Computed values

According to LAK, Na7Co2O6 (space group C2/c) has a Co spin moment of 2.60 Bohr magnetons and an O spin moment of 0.26 Bohr magnetons.